MS2 predicts that corundum-type V2O3 (space group R-3c, No. 167) has a volume of the conventional unit cell (hexagonal axes, Z = 6) of 301.8 Å³. DFT (LDA) predicts that AgZn2AlSO3 (space group Cm, No. 8) has a volume of the conventional unit cell (16 atoms) of 212.9 Å³ and a volume per atom of 13.31 Å³. PET-OMat-S (machine-learned potential) predicts that MnCo2 (space group Fmmm, No. 69) has a cell volume of 135.2 Å³ and a number of atoms in the cell of 12. PET-OMAD-S (machine-learned potential) gives Rb2SnClBr5 (space group I4mm, No. 107) a unit cell volume (18 atoms) of 587.8 Å³ and a volume per atom of 32.66 Å³. N12 predicts that BaZrO3 (space group I4/mcm, No. 140) has a cell volume of 289.9 Å³, a number of formula units Z of 4 and a volume per atom of 14.49 Å³. DFT-r2SCAN predicts that NaMg2InSe3S (space group Cm, No. 8) has a cell volume V of 436.5 Å³, a number of formula units Z of 2 and a volume per atom of 27.28 Å³. PBE0 gives KDP-type NH6AsO4 a volume of the conventional unit cell (48 atoms) of 465.6 Å³ and a volume per atom of 9.700 Å³. r2SCAN+rVV10 gives Ge2S3 (space group R-3, No. 148) a conventional cell volume (hexagonal axes, 30 atoms) of 632.2 Å³. DFT-PBEsol predicts that LaSc2NSe2 (space group P-3m1, No. 164) has a volume of the unit cell of 110.3 Å³ and a number of atoms in the cell of 6. r2SCAN+U+rVV10 gives CrF3 (space group R-3c, No. 167) a cell volume V (hexagonal axes) of 269.8 Å³, a number of formula units Z of 6 and a volume per atom of 11.24 Å³. DFT (LDA) predicts that B4Sb3P (space group P-43m) has a cell volume of 125.5 Å³ and a number of formula units Z of 1. MACE-MPA-0 (machine-learned potential) predicts that MnCoNi (space group I4mm) has a unit-cell volume (6 atoms) of 67.34 Å³. r2SCAN+D3(BJ) gives ordered Ga0.75Al0.25N (space group R3m, No. 160) a unit cell volume (hexagonal axes, 24 atoms) of 264.9 Å³. r2SCAN+rVV10 predicts that Ta2Si (space group I4/mcm, No. 140) has a unit cell volume of 191.7 Å³, a number of formula units Z of 4 and a volume per atom of 15.97 Å³. DFT (LDA) gives 2H-WSe2 a unit cell volume (Z = 2) of 116.7 Å³ and a volume per atom of 19.46 Å³. DFT-r2SCAN predicts that Ir3Pt19Cu2Si12 (space group P-42m, No. 111) has a cell volume V (36 atoms) of 545.0 Å³. DFT-HSE06 predicts that Sr3CaSn4O12 (space group Pm, No. 6) has a unit-cell volume of 259.8 Å³, a number of formula units Z of 1 and a volume per atom of 12.99 Å³. DFT-PBEsol gives VNiPt2 (space group P4/mmm) a unit cell volume of 53.32 Å³ and a number of atoms in the cell of 4. Tersoff (force field) gives Si7Ge (space group Cm) a unit cell volume (16 atoms) of 325.4 Å³. AM05 gives TaCu2Al (space group P4/mmm, No. 123) a cell volume (4 atoms) of 54.44 Å³. DFT-r2SCAN gives Lu2Ti2O5Se2 (space group I4/mmm, No. 139) a conventional cell volume of 340.3 Å³, a number of atoms in the cell of 22 and a volume per atom of 15.47 Å³. DFT-PBE predicts that Ti2MnCo (space group P4/mmm) has a volume of the unit cell of 52.44 Å³ and a number of formula units Z of 1. SevenNet-l3i5 (machine-learned potential) gives Sc3InGaN5 (space group R3m) a unit cell volume (hexagonal axes) of 345.7 Å³ and a number of formula units Z of 3. DFT-r2SCAN gives Zr2CO (space group R-3m, No. 166) a unit-cell volume (hexagonal axes, Z = 3) of 151.9 Å³. DFT-PBEsol gives CuPt-ordered In2PAs (space group R3m, No. 160) a cell volume V (hexagonal axes) of 319.6 Å³ and a number of formula units Z of 3. DFT-r2SCAN gives Sr2MgNbO6 (space group C2/m, No. 12) a volume of the unit cell (Z = 2) of 255.8 Å³ and a volume per atom of 12.79 Å³. r2SCAN+rVV10 gives C20H6F10N2O2 (space group P-1, No. 2) a unit cell volume (80 atoms) of 857.6 Å³. DFT-HSE06 predicts that CNb2 (space group P-3m1) has a unit cell volume of 41.69 Å³ and a number of formula units Z of 1. DFT-PBEsol gives theta-Al2Cu (space group I4/mcm) a cell volume (Z = 4) of 173.7 Å³. DFT-r2SCAN gives ScRuNiZn (space group F-43m, No. 216) a cell volume V (16 atoms) of 225.7 Å³ and a volume per atom of 14.11 Å³. rev-vdW-DF2 gives CrSiTe3 (space group R-3, No. 148) a cell volume V (hexagonal axes, Z = 6) of 820.6 Å³ and a volume per atom of 27.35 Å³. PET-MAD-S 1.6 (machine-learned potential) gives YInGeMoS8 (space group I-4m2, No. 119) a volume of the conventional unit cell of 590.4 Å³, a number of formula units Z of 2 and a volume per atom of 24.60 Å³.